r²SCAN+rVV10 gives Mg2HgTe3 (Cc) a mh* (10° from c*) of 0.54 m0, a m* of holes at 10° from the a-axis of 0.92 m0 and a hole effective mass along [010] of 1.2 m0. r²SCAN+U+rVV10 predicts that TlMgTiCl6 (Cc) has a hole effective mass along [010] of 6.2 m0 and a m* of holes at 16° from the a-axis of 16 m0. r²SCAN+U+rVV10 predicts that MnSO4·5H2O (P-1) has a hole effective mass along [010] of 3.5 m0. r²SCAN+rVV10 predicts that TlYHgS3 (Cmcm) has an effective hole mass parallel to a of 1.2 m0, a hole effective mass along [010] of 1.2 m0 and a hole effective mass along c of 1.6 m0. r²SCAN gives Gd2Pd2O5 (P42/m) a mh (∥ ab) of 4.0 m0 and a hole effective mass along c of 3.6 m0. r²SCAN+U predicts that Sr2Mn2SnO8 (C2/m) has a hole effective mass along [010] of 2.0 m0, an effective hole mass parallel to a of 7.4 m0 and an out-of-plane hole effective mass (⊥ ab) of 13 m0. r²SCAN gives K3OsN3 (Cmcm) a hole effective mass along [010] of 3.2 m0, an effective hole mass parallel to a of 5.7 m0 and a hole effective mass along c of 6.3 m0. r²SCAN predicts that SmAgS2 (P43212) has a mh (∥ ab) of 1.4 m0 and a hole effective mass along c of 1.9 m0. r²SCAN+U gives Ac2FePuO8 (P-1) an effective mass of holes at an angle of 6° to [01−1] of 4.4 m0, an effective mass of holes at an angle of 17° to [110] of 7.3 m0 and an effective mass of holes at an angle of 23° to [1−1−1] of 11 m0. r²SCAN+rVV10 predicts that Ca5AgCl12 (C2/m) has a m* of holes at 15° from the a-axis of 27 m0. r²SCAN predicts that cesium iodate (Pmn21) has a hole effective mass along c of 0.76 m0, an effective hole mass parallel to a of 1.2 m0 and a hole effective mass along [010] of 1.5 m0. r²SCAN gives Ca5Sn2P6 (Pbam) a hole effective mass along c of 0.42 m0, a hole effective mass along [010] of 0.42 m0 and an effective hole mass parallel to a of 0.98 m0. r²SCAN+rVV10 predicts that Ba2(CN2)Br2 (C2/m) has an effective hole mass parallel to a of 6.3 m0, a hole effective mass along [010] of 9.4 m0 and an out-of-plane hole effective mass (⊥ ab) of 27 m0. r²SCAN+rVV10 gives BaGeSe2 (Pmc21) an effective hole mass parallel to a of 0.44 m0, a hole effective mass along c of 1.1 m0 and a hole effective mass along [010] of 1.7 m0. r²SCAN+rVV10 gives ScTeI (Pmmn) an effective hole mass parallel to a of 0.20 m0, a hole effective mass along [010] of 0.44 m0 and a hole effective mass along c of 9.8 m0. r²SCAN+rVV10 predicts that C28H8F10S4 (P-1) has a hole effective mass mh* at 6° from [001] of 0.33 m0, an effective hole mass along a direction 13 degrees from the crystallographic b axis of 5.9 m0 and an effective hole mass along a direction tilted 10° from the normal to the b–c plane of 9.2 m0.